- KAsF6 (R-3m): PBEsol unit cell volume (hexagonal axes) 351.8 Å³, number of formula units Z 3
- SrPdSi (P213): r²SCAN volume of the conventional unit cell (12 atoms) 278.2 Å³
- Ga1 Y1 Zn1 (P-6m2): PET-OMAD-S (machine-learned potential) conventional cell volume (3 atoms) 58.38 Å³, volume per atom 19.46 Å³
- Cu3Zn3In (Pmmm): r²SCAN cell volume V 1115 Å³, number of atoms in the cell 77
- Ca1 P4 Pd4 Sr3 (Pmm2): PBEsol conventional cell volume 251.2 Å³, number of atoms in the cell 12
- V4IrPtB4 (Immm): r²SCAN volume of the unit cell (Z = 2) 204.8 Å³
- Au2 Ge1 S3 (Cmc21): PBEsol conventional cell volume (Z = 4) 575.2 Å³
- CdSnN2 (cadmium tin nitride) (I-42d): WC unit-cell volume 252.9 Å³, number of formula units Z 4